Calculations on Eu4SrSe5 (europium strontium selenide) (No. 12) with PBE+U yield a conventional cell volume of 611.6 Å³ and a number of atoms in the cell of 20.